Crystal, Symmetry, Method, Remark, Result
WMoS4, P-6m2, PBE+D3(BJ), -, volume of the unit cell 104.0 Å³; number of formula units Z 1
MgCd2Sc6Pb3, C2/m, r²SCAN, -, volume of the unit cell 547.3 Å³; number of atoms in the cell 24
tetragonal tungsten silicide, -, AM05, -, volume of the unit cell (Z = 2) 79.73 Å³
Nb4Au, I4/m, r²SCAN, -, volume of the unit cell (Z = 2) 179.1 Å³; volume per atom 17.91 Å³
AgCu5, Cmmm, PET-OMat-S (machine-learned potential), -, volume of the unit cell 153.8 Å³; number of formula units Z 2
Lu2CuFeO6, P21/c, r²SCAN+U, -, volume of the unit cell (Z = 2) 215.2 Å³
Li5NbO5, I-4, r²SCANh, -, volume of the unit cell (Z = 2) 194.9 Å³; volume per atom 8.860 Å³
Mg3Rh2Hg, P4/mmm, r²SCAN, -, volume of the unit cell 98.10 Å³; number of formula units Z 1
Co3Ni5, P2/m, HSE06, doubtful: the cell isn't fully relaxed, volume of the unit cell 90.75 Å³; number of atoms in the cell 8
Ga3Al2As5, R3m, GFN1-xTB (tight binding), -, volume of the unit cell (hexagonal axes) 692.0 Å³; number of atoms in the cell 30; volume per atom 23.07 Å³
AcGaF6, R-3m, HSE06, -, "volume of the unit cell (hexagonal axes, Z = 3) 309.1 Å³"
sodium tetratungstate (Na2W4O13), P-1, r²SCAN, -, volume of the unit cell (Z = 1) 262.0 Å³; volume per atom 13.79 Å³
Pt2MgGa, P4/mmm, r²SCAN, -, volume of the unit cell 60.53 Å³; number of atoms in the cell 4; volume per atom 15.13 Å³
SnBi3, Pmm2, vdW-DF3-opt2, -, volume of the unit cell 131.6 Å³; number of atoms in the cell 4; volume per atom 32.91 Å³
Ta4W5, P-3m1, AM05, -, volume of the unit cell (Z = 1) 147.2 Å³; volume per atom 16.36 Å³
Al2B, P-3m1, r²SCAN, -, volume of the unit cell 75.42 Å³; number of formula units Z 2; volume per atom 12.57 Å³